Crystal & Symmetry & Method & Result \\
\hline
Ag3Ca2Pd2 & C2/m, no. 12 & r2SCAN & E_above_hull 43 meV per atom; atomisation energy per atom 3.40 eV/atom; electronic DOS g(EF) 0.32 per eV per atom; band-structure Sommerfeld coefficient γ_band 5.25 mJ/(mol K²); D_calc 7.06 g/cm3 \\
Ge2TaTi2 & P4/mbm, no. 127 & r2SCAN & E_above_hull 0.0 meV per atom; atomisation energy per atom 5.66 eV/atom; electronic DOS g(EF) 0.43 per eV per atom; band-structure Sommerfeld coefficient γ_band 5.10 mJ/(mol K²); D_calc 8.75 g/cm3; spin-orbit-corrected formation energy per atom -0.647 eV/atom \\
In2Mg2Sr & I4/mmm, no. 139 & r2SCAN & E_above_hull 0.0 meV per atom; atomisation energy per atom 2.38 eV/atom; electronic DOS g(EF) 0.53 per eV per atom; band-structure Sommerfeld coefficient γ_band 6.30 mJ/(mol K²); D_calc 4.32 g/cm3 \\
Mn2PdPt9 & P4/mmm, no. 123 & r2SCAN & E_above_hull 0.0 meV per atom; atomisation energy per atom 5.50 eV/atom; electronic DOS g(EF) 0.78 per eV per atom; band-structure Sommerfeld coefficient γ_band 22.1 mJ/(mol K²); D_calc 18.15 g/cm3; spin-orbit-corrected formation energy per atom -0.344 eV/atom \\
Fe2SbZr5 & I4/mcm, no. 140 & r2SCAN & E_above_hull 127 meV per atom; atomisation energy per atom 5.28 eV/atom; electronic DOS g(EF) 0.82 per eV per atom; band-structure Sommerfeld coefficient γ_band 15.52 mJ/(mol K²); D_calc 7.05 g/cm3; spin-orbit-corrected formation energy per atom -0.237 eV/atom \\
CrSnTe4 & Imma & r2SCAN+rVV10 & E_above_hull 46 meV per atom; atomisation energy per atom 3.11 eV/atom; electronic DOS g(EF) 0.42 per eV per atom; band-structure Sommerfeld coefficient γ_band 6.00 mJ/(mol K²); D_calc 6.25 g/cm3; spin-orbit-corrected formation energy per atom -0.250 eV/atom \\
CoGaLa & P21/c, no. 14 & r2SCAN & E_above_hull 69 meV per atom; atomisation energy per atom 4.22 eV/atom; electronic DOS g(EF) 0.62 per eV per atom; band-structure Sommerfeld coefficient γ_band 4.41 mJ/(mol K²); D_calc 7.16 g/cm3 \\
OPuTl & P4/nmm, no. 129 & r2SCAN & E_above_hull 1 meV per atom; atomisation energy per atom 4.72 eV/atom; electronic DOS g(EF) 0.87 per eV per atom; band-structure Sommerfeld coefficient γ_band 6.15 mJ/(mol K²); D_calc 11.7 g/cm3; spin-orbit-corrected formation energy per atom -2.016 eV/atom \\
Al6Ge4La2Pt & R-3m, no. 166 & r2SCAN & E_above_hull 0.0 meV per atom; atomisation energy per atom 4.58 eV/atom; electronic DOS g(EF) 0.23 per eV per atom; band-structure Sommerfeld coefficient γ_band 7.0 mJ/(mol K²); D_calc 5.57 g/cm3; spin-orbit-corrected formation energy per atom -0.688 eV/atom \\
W2CoRh5 & Amm2 & r2SCAN & E_above_hull 23 meV per atom; atomisation energy per atom 6.20 eV/atom; electronic DOS g(EF) 0.48 per eV per atom; band-structure Sommerfeld coefficient γ_band 9.04 mJ/(mol K²); D_calc 14.22 g/cm3; spin-orbit-corrected formation energy per atom -0.209 eV/atom \\
CaPdGaSn & R3m & r2SCAN & E_above_hull 46 meV per atom; atomisation energy per atom 3.74 eV/atom; electronic DOS g(EF) 0.36 per eV per atom; band-structure Sommerfeld coefficient γ_band 3.40 mJ/(mol K²); D_calc 6.10 g/cm3; spin-orbit-corrected formation energy per atom -0.663 eV/atom \\
Pd4Pt3Cu2 & C2/m & r2SCAN & E_above_hull 58 meV per atom; atomisation energy per atom 4.62 eV/atom; electronic DOS g(EF) 1.31 per eV per atom; band-structure Sommerfeld coefficient γ_band 27.90 mJ/(mol K²); D_calc 14.56 g/cm3; spin-orbit-corrected formation energy per atom -0.045 eV/atom \\
RhRuS4 & P21/c, no. 14 & r2SCAN & E_above_hull 53 meV per atom; atomisation energy per atom 4.51 eV/atom; electronic DOS g(EF) 0.32 per eV per atom; band-structure Sommerfeld coefficient γ_band 4.56 mJ/(mol K²); D_calc 6.03 g/cm3 \\
Cu2F8NaSn & Cmmm, no. 65 & r2SCAN+U & E_above_hull 86 meV per atom; electronic DOS g(EF) 0.32 per eV per atom; band-structure Sommerfeld coefficient γ_band 9.0 mJ/(mol K²); D_calc 4.39 g/cm3; spin-orbit-corrected formation energy per atom -2.292 eV/atom \\
IrPd3Y4 & P4/mmm, no. 123 & r2SCAN & E_above_hull 29 meV per atom; atomisation energy per atom 5.38 eV/atom; electronic DOS g(EF) 0.55 per eV per atom; band-structure Sommerfeld coefficient γ_band 10.32 mJ/(mol K²); D_calc 8.56 g/cm3; spin-orbit-corrected formation energy per atom -0.884 eV/atom \\
PdPt5Se12 & C2/m & r2SCAN+rVV10 & E_above_hull 5 meV per atom; atomisation energy per atom 4.17 eV/atom; electronic DOS g(EF) 0.02 per eV per atom; band-structure Sommerfeld coefficient γ_band 0.9 mJ/(mol K²); D_calc 8.56 g/cm3; spin-orbit-corrected formation energy per atom -0.410 eV/atom \\